First-principles data

Cd7Se5Te2 in R3m was studied in Stillinger-Weber (force field), where its volume of the conventional unit cell (hexagonal axes) equals 1234 Å³ and its number of atoms in the cell equals 42.